DFT results

Compound	Symmetry	Method	Volume of the conventional unit cell [Å³]	Number of formula units Z	Volume per atom [Å³]
AgCuCdSiTe₄	I-4, no. 82	r2SCAN	475.5	2	29.72